Q: What does HSE give for a Sn atom occupying an Al lattice site (SnAl) (site 1 of 3) in trigonal Pd13Al9 (P-3m1, No. 164) (1 of 18 replaced)?
A: The electronic density of states near the Fermi level (within about 0.4 eV) is 0.235 states/eV per atom.

Task: estimate the r2SCAN+rVV10 result for NaHgCl3 (Pnma).
Answer: distance between the nearest mercury and chlorine atoms 2.34 Å and distance between the nearest sodium and chlorine atoms 2.71 Å

Q: What does r2SCAN with HSE06's shift give for amorphous Zr57Ti26Hf12Nb5 oxide (remark: a learned potential made the glass)?
A: The calculated Tauc bandgap Eg is 4.285 eV and the refractive index at 633 nm is 2.247.

Q: What does HSE give for an Al monovacancy (VAl) in amorphous Al42.86N14.29O42.86 (⟨…⟩ over sites) (remark: this method missed its lab check in oxides; a learned potential made the glass)?
A: The vertical transition level (-3 → -2) relative to the valence band maximum is 1.23 eV and the vertical charge transition level below the CBM, charge -3 to -2 is 3.27 eV.

Q: What does r²SCAN give for CoRu3As8 (P2/m)?
A: The spectral width of the hyperbolic regime is 0.00 eV and the ⟨ε2^inter⟩ (800–2500 nm) is 5.8.

Q: What does r²SCAN give for NiAgAl2 (P4/mmm)?
A: The average partial charge on nickel by Bader partitioning is -2.15 e, the average partial charge on silver by Bader partitioning is -0.88 e and the average partial charge on aluminum by Bader partitioning is 1.52 e.

In experiments on unstrained VB2 (P6/mmm), the band gap is 0 eV (a metal, no gap).
Q: What does HSE give for hexagonal VB2 (+1.5% shear deformation between [0001] and [1-100])?
A: The calculated band gap is 0.00 eV.

Q: What does r²SCAN give for monoclinic NaHg(SO4)F (C2/c, No. 15)?
A: The formation energy is -1.56 eV/atom.

Task: estimate the GGA-PBEsol result for tetragonal ordered Ga0.75Al0.25P (P-4m2, No. 115).
Answer: wavenumber of the lowest-lying optical phonon at the Brillouin zone centre (negative if imaginary) 85.73 cm⁻¹, isotropic average of the lattice thermal conductivity tensor at room temperature 47.58 W/(m·K), κL perpendicular to c at room temperature 50.49 W/(m·K), κph ∥ c at room temperature 41.76 W/(m·K) and mean phonon thermal conductivity κph at room temperature, excluding phonon-isotope scattering 49.17 W/(m·K)

Task: estimate the r²SCAN result for triclinic BiNbO4.
Answer: band center of the strongest IR absorption 470 cm⁻¹, maximum IR mode intensity 1000 km/mol, IR intensity summed over all modes 10260 km/mol and ωLO,max 872 cm⁻¹

Task: estimate the AMSET (on r2SCAN's bands) result for monoclinic CuCdGaS3 (Cm, No. 8).
Answer: μe in the photovoltaic cell 461.2 cm² V⁻¹ s⁻¹ and hole mobility in the cell 39.5 cm² V⁻¹ s⁻¹

Task: estimate the r²SCAN result for Pd6AgGe (P4/mmm).
Answer: reflectivity at 450 nm 57 %, reflectivity at 550 nm 59 %, reflectivity at 633 nm 62 % and reflectivity at 650 nm 62 %

Task: estimate the OFR2 result for a neutral Sc monovacancy (VSc) in tetragonal ScAl2Si (I-4m2, No. 119) (supercell of 36 atoms).
Answer: electronic density of states near the Fermi level (within about 0.4 eV) 0.366 states/eV per atom

Task: estimate the r²SCAN result for orthorhombic YScSe3 (Pnma, No. 62).
Answer: square root of the a-axis mean-square displacement of Se at 298 K 0.092 Å, rms displacement u_rms of Se along [010] at T = 298 K 0.111 Å and square root of the c-axis mean-square displacement (MSD) of Se at 298 K 0.102 Å

Q: What does r²SCAN give for orthorhombic Y3PtGe2 (Pnma, No. 62)?
A: The Ge 4p orbital occupancy per atom is 3.2 and the centre of gravity of the occupied Ge 4p states with respect to the Fermi energy is -2.36 eV.

Task: estimate the r2SCAN+U result for orthorhombic Y2MnGe4O12 (Cmme, No. 67).
Answer: mean atomic volume 12.9 Å³ per atom

Task: estimate the r²SCAN result for tetragonal EuIr4In2Ge4 (I-42m, No. 121).
Answer: square root of the c-axis mean-square displacement (MSD) of Ge at 298 K 0.067 Å and u_rms of Ge perpendicular to c at 298 K 0.075 Å

Task: estimate the r²SCAN result for tetragonal Sc2IrPd (P4/mmm, No. 123).
Answer: Re(ε) at 633 nm -3.6 and imaginary dielectric function ε2(633 nm) 11

Q: What does r²SCAN give for rhombohedral CaBiO3 (R3, No. 146)?
A: The ab-plane hole mass is 2.9 m_e and the hole mass parallel to the c-axis is 2.1 m_e.

Task: estimate the r²SCAN result for tetragonal BaAgIn3 (I4mm, No. 107).
Answer: unscreened free-carrier plasma energy ħω_p 5.26 eV, smallest eigenvalue of the unscreened plasma frequency tensor 4.57 eV, lowest plasmon excitation energy 10.22 eV, plasmonic FOM (−Re ε/Im ε) at 633 nm 0.39, fraction of incident sunlight absorbed by an opaque specimen 38 % and light transmittance τv of a 10 nm layer 30 %

Q: What does Boltzmann equation in PET-MAD, on a structure that the potential relaxed and DFT didn't give for chalcopyrite BeGeP2 (temperature: 300)?
A: The coherence (tunnelling) conductivity normalised to total κL at room temperature (BTE, MLIP force constants) is 0.26 %, the relative weight of the four-phonon channel in the scattering of phonons that carry heat, from MLIP-based Boltzmann transport at room temperature is 6.7 %, the phonon mean free path at 50% cumulative lattice thermal conductivity at room temperature (BTE, machine-learning potential) is 515.6 nm, the κ_lat (a axis, 300 K, MLIP-BTE) is 62.46 W/(m·K), the lattice thermal conductivity along the b axis at room temperature from the Boltzmann transport equation with a machine-learning potential is 62.46 W/(m·K) and the c-axis phonon thermal conductivity κph at room temperature (Boltzmann transport equation, MLFF) is 60.93 W/(m·K).

Q: What does r²SCAN give for trigonal Ba3Sc2AmO9 (P-3m1, No. 164)?
A: The magnitude of ms(Am) with SOC is 2.90 μB.

Q: What does r²SCAN give for α-Sr2V2O7 (P-1, No. 2)?
A: The mean phonon frequency ⟨ω⟩ for Sr atoms is 122 cm⁻¹, the mean phonon frequency ⟨ω⟩ for V atoms is 417 cm⁻¹ and the mean phonon frequency ⟨ω⟩ for O atoms is 425 cm⁻¹.

Q: What does r²SCAN give for orthorhombic Ba3Sr4Sn4 (Immm, No. 71)?
A: The linear pressure coefficient of Eg is -45.9 meV/GPa, the calculated volume deformation potential of the band gap aV is 1.18 eV, the calculated dE_g^dir/d ln V is -0.43 eV and the hydrostatic bulk modulus is 25.8 GPa.